1. Cd2Zn2STe3 in Amm2: AK13 hole mass (harmonic mean over directions) 0.362 m_e
2. SrInCuS₂Se in Cmcm: r2SCAN meta-GGA (remark: doubtful) hole mass (harmonic mean over directions) 1.182 m_e
3. SnFBr in C2/m: optB88-vdW hole mass (harmonic mean over directions) 0.765 m_e
4. potassium hexafluorotantalate in Fm3̄m: DFT-LDA (remark: doubtful) hole mass (harmonic mean over directions) 9.322 m_e
5. LiBaScP2 in I-4m2: r2SCAN meta-GGA hole mass (harmonic mean over directions) 0.712 m_e
6. wurtzite AlN in P63mc, +4.5% shear strain between [1-100] and [11-20]: TM (remark: doubtful: the result may have an error that comes from the set-up or the analysis) hole mass (harmonic mean over directions) 0.744 m_e
7. NaAg3HfS4 in Imm2: r2SCAN meta-GGA (remark: doubtful) hole mass (harmonic mean over directions) 0.850 m_e
8. InGa₃P₄ in P3m1: r²SCAN+rVV10 hole mass (harmonic mean over directions) 0.302 m_e
9. CsKCd₂AsP in C2/m: HISS hole mass (harmonic mean over directions) 0.154 m_e, energy of mixing from CsKCd2P2 and CsKCd2As2 in the P-3m1 structure 1.540 meV/atom
10. YTeS in Cm: SCAN+rVV10 hole mass (harmonic mean over directions) 0.949 m_e
11. wurtzite cadmium selenide in P6₃mc, +2.25% shear deformation between [0001] and [112̄0]: r2SCAN meta-GGA hole mass (harmonic mean over directions) 0.269 m_e, energy relative to the unstrained cell 0.587 meV/atom, shear stress 0.289 GPa; vs observed: unstrained CdSe (P63mc): hole mass 0.6 m_e
12. CsK₂Br₃ in Immm: HSE06 hybrid DFT (remark: doubtful) hole mass (harmonic mean over directions) 1.526 m_e
13. Ca₂AsH in P4/nmm: r2SCAN meta-GGA hole mass (harmonic mean over directions) 0.579 m_e, shear modulus (Hill average) 38.07 GPa, Young's modulus (Hill average) 91.71 GPa, elastic constant C11 92.24 GPa, elastic constant C12 34.13 GPa
14. MgY₂SnO₆ in R3̄: OFR2 hole mass (harmonic mean over directions) 1.806 m_e
15. InGa₅P₄As₂ in P3m1: DFT-LDA hole mass (harmonic mean over directions) 0.191 m_e
16. NaPuCO5 in P63/mmc: DFT (PBEsol) (remark: doubtful) hole mass (harmonic mean over directions) 8.944 m_e
17. Pb2ScBiO6 in R-3: optPBE-vdW (remark: doubtful) hole mass (harmonic mean over directions) 1.559 m_e
18. SrRhO6Br in P312: DFT-LDA hole mass (harmonic mean over directions) 1.651 m_e
19. InGa₃Al₃N₇ in R3m: DFT (PBEsol) hole mass (harmonic mean over directions) 0.620 m_e, shear modulus (Hill average) 96.25 GPa, Young's modulus (Hill average) 245.6 GPa, elastic constant C11 338.1 GPa, elastic constant C12 112.4 GPa
20. C₁₄H₁₀Br₂ in P2₁/c, under 1 GPa pressure: rVV10 hole mass (harmonic mean over directions) 3.825 m_e
21. Cs₂Rb₂Au₂AsP in Pm: EV93 hole mass (harmonic mean over directions) 1.599 m_e
22. FrCs₃Pt₂H₄ in Amm2: r2SCAN meta-GGA (remark: doubtful) hole mass (harmonic mean over directions) 1.265 m_e
23. KLiTa2O6 in Fm-3m: r²SCAN+D3(BJ) (remark: doubtful) hole mass (harmonic mean over directions) 1.541 m_e
24. BaAgLiSe₂ in Cmme: HSE06 hybrid DFT (remark: doubtful) hole mass (harmonic mean over directions) 0.699 m_e
25. C6H18Si2S in C2/c: rVV10 (remark: doubtful) hole mass (harmonic mean over directions) 5.510 m_e
26. LiNbO3-type MgTiO3 in R3c: r²SCAN+D3(BJ) hole mass (harmonic mean over directions) 1.980 m_e
27. Cd₃In₃P₃SeS₂ in Cm: rev-vdW-DF2 hole mass (harmonic mean over directions) 0.106 m_e, energy of mixing from CdInPS and CdInPSe in the R3m structure 0.111 meV/atom
28. MgCdHgSe₃ in P3m1: GLLB-SC hole mass (harmonic mean over directions) 0.212 m_e
29. BaSr3H4N4 in Imm2: r2SCAN meta-GGA hole mass (harmonic mean over directions) 1.047 m_e, highest zone-centre vibration of the computed cell 3272 cm⁻¹, energy of mixing from SrHN and BaHN in the Cmcm structure 13.16 meV/atom
30. InAlN2 in Pca21: DFT-LDA hole mass (harmonic mean over directions) 0.603 m_e
31. monoclinic RbCN: mTASK hole mass (harmonic mean over directions) 3.051 m_e
32. K₂PdCd₂Cl₈ in C2/m: EV93 (remark: doubtful) hole mass (harmonic mean over directions) 5.891 m_e